Calculated properties

Calculations on U2PuN3 in Immm with DFT (r2SCAN) yield an ω_p of 1.95 eV, a v_F,rms of 1.91 ×10⁵ m/s, a product of electrical resistivity ρ and carrier mean free path λ of 26.9 ×10⁻¹⁶ Ω m², a smallest principal plasma frequency of 1.62 eV, a maximum plasma frequency of 2.11 eV and a ρλ product along the best axis of 20.9 ×10⁻¹⁶ Ω m².
Calculations on monoclinic Ni₄Cu₂Zn in C2/m with DFT (r2SCAN) yield a second-order elastic constant C11 of 289 GPa, a second-order elastic constant C12 of 165 GPa, a second-order elastic constant C13 of 114 GPa, a second-order elastic constant C22 of 243 GPa, a second-order elastic constant C23 of 157 GPa and a second-order elastic constant C33 of 287 GPa.
Calculations on melt-quenched amorphous Te₀.₅₆Ge₀.₃₁Se₀.₁₃ with r²SCAN+rVV10 (remark: a learned potential made the glass; its conductivities tend to be high) yield a minimum thermal conductivity at room temperature (Cahill-Pohl model) of 0.26 W/m-K, a high-temperature amorphous limit of thermal conductivity (Cahill–Pohl) of 0.26 W/m-K, a v_L of 2.30 km/s and a shear wave speed of 1.25 km/s.
Calculations on orthorhombic Y₅AsSe₄ in Immm with DFT (r2SCAN) yield an Y 4d PDOS at E_F (states/eV/Y atom) of 0.77, an As 4s PDOS at E_F (states/eV/As atom) of 0.006, an As 4p PDOS at E_F (states/eV/As atom) of 0.095 and a Se 4p PDOS at E_F (states/eV/Se atom) of 0.075.
Calculations on NiCu2Au4 in I4/mmm with DFT (r2SCAN) yield a volume of 15.8 Å³ per atom.
With DFT (r2SCAN), we obtain for cubic K₄NaCu₃F₁₂ in Im3̄m an average Bader charge of K of 0.90 e, an average Bader charge of Na of 0.90 e, an average Bader charge of Cu of 1.53 e and an average Bader charge of F of -0.76 e.
With r²SCAN+U, we obtain for trigonal KNaPuCl₆ in P3̄1c a K-site V_zz of -0.098 ×10²¹ V/m², a potassium electric field gradient (EFG) asymmetry parameter of 0.86, a magnitude of the K quadrupole coupling constant of 0.142 MHz, a highest pure quadrupole resonance frequency of potassium of 0.080 MHz, a Na-site V_zz of 0.184 ×10²¹ V/m² and a sodium electric field gradient (EFG) asymmetry parameter of 0.53.
With r²SCAN with HSE06 band edges, we obtain for V(N) in monoclinic ScWN₃ in P2₁/m (site 2e at 0.78 0.25 0.76) (remark: further charges may be stable) a number of unpaired electrons in the +3 charge state of 0.00, a number of unpaired electrons in the +2 charge state of 1 and a number of unpaired electrons in the +1 charge state of 0.00.
With DFT (r2SCAN), we obtain for orthorhombic Cr₂FeGeN in Pmm2 a maximum spin moment within an atomic sphere of 2.51 Bohr magnetons.
Calculations on the (100) surface plane of tetragonal Ta₄Pt in I4/m (3.5 Å film) with DFT (PBEsol) yield a specific surface energy of 2.58 J/m².
Calculations on C28H24CoN6O8 in P-1 with r²SCAN+rVV10 yield a n(C 2p) per atom summed over filled states of 2.5, a C 2p-band center vs. VBM (occupied states) of -5.77 eV, a n(O 2p) per atom summed over filled states of 4.8 and an O 2p-band center vs. VBM (occupied states) of -4.49 eV.
With hybrid DFT (HSE06), we obtain for orthorhombic K₂GeO₃ in Cmc2₁ a magnetic moment of 0.00 μB/atom.
With r²SCAN shifted to the HSE06 gap with spin–orbit coupling, we obtain for Cs2BiInBr6 in P21/c a calculated energy difference ΔE (absorption onset minus band gap) of 0.00 eV, an energy at which direct absorption first reaches 10 per micrometre of 1.67 eV, an α_dir(589 nm) of 24 per μm and a photovoltaic efficiency limit of a 0.5 μm film from direct optical transitions of 13.6 %.
Calculations on orthorhombic Eu(SeO₃)Cl in Pnma with DFT (r2SCAN) yield a magnetic moment of 0.00 μB/atom.
With DFT (r2SCAN), we obtain for orthorhombic MgRhZn₄ in Pmma a heat of formation of -0.23 eV/atom.
Calculations on La3MnFe8 in R3m with DFT (r2SCAN) yield a Mn-site V_zz of -0.43 ×10²¹ V/m², a manganese electric field gradient (EFG) asymmetry parameter of 0.00, a magnitude of the Mn quadrupole coupling constant of 3.39 MHz and a highest pure quadrupole resonance frequency of manganese of 1.02 MHz.
Calculations on F(O) in monoclinic Mg₅ZnO₆ in C2/m (site 8j at 0.25 0.17 0.25, in the growth that favours it most) with r²SCAN with HSE06 band edges (remark: further charges may be stable) yield a formation energy in the +1 charge state with the Fermi level at the valence band maximum of -2.27 eV and a formation energy in the -1 charge state with the Fermi level at the valence band maximum of 8.98 eV.
Calculations on rhombohedral TlAg₂SbCl₆ in R3̄ with r²SCAN+rVV10 yield a Sb 5s-band center vs. VBM (occupied states) of -7.50 eV, a n(Sb 5p) per atom summed over filled states of 1.9, a n(Cl 3p) per atom summed over filled states of 5.5 and a Cl 3p-band center vs. VBM (occupied states) of -2.82 eV.
With hybrid DFT (HSE06), we obtain for C(Al)-Mg(Al) in sapphire (Al₂O₃) (remark: C_Al–Mg_Al(-5) has rearranged away from the named sites; the host may rearrange around C_Al–Mg_Al(-5); some electrons of C_Al–Mg_Al(-5) may be the host's own; C_Al–Mg_Al(-5) may not be converged; the host may rearrange around C_Al(-3)) an E_b (C(Al)′′′ + Mg(Al)′ + e⁻ -> (C(Al)-Mg(Al))′′′′′, isolated defects minus complex) of -0.45 eV.
With revTPSS, we obtain for orthorhombic TiAsTe in Immm a magnetic moment of 0.00 μB/atom.
Calculations on monoclinic CuGa₂Te₄ in C2 with DFT (LDA) (remark: doubtful: it includes the strain energy of another functional's geometry) yield an energy relative to the I4̄2m ordering of -5.357 meV atom⁻¹.
With r²SCAN+U+rVV10, we obtain for monoclinic CsBiFeCl₆ in C2 an electron effective mass at 3° from the normal to the bc plane of 9.7 m0.
With DFT (r2SCAN), we obtain for rhombohedral ZrNi₁₂B₆ in R3̄m (remark: metallic, and in good metals electrons carry most of the heat) a K/μ of 2.47, a longitudinal wave velocity of 6.79 km/s, a transverse elastic wave velocity v_t of 3.48 km/s, an average sound velocity of 3.90 km/s, a T_D of 546 K and a κ_L,min of 1.7 W/m-K.
Calculations on a hole trapped by its own lattice distortion in orthorhombic Ge₂S₃ in Pnma with r²SCAN+rVV10 (remark: no self-trapped carrier was found) yield a trapping energy of 0.00 eV.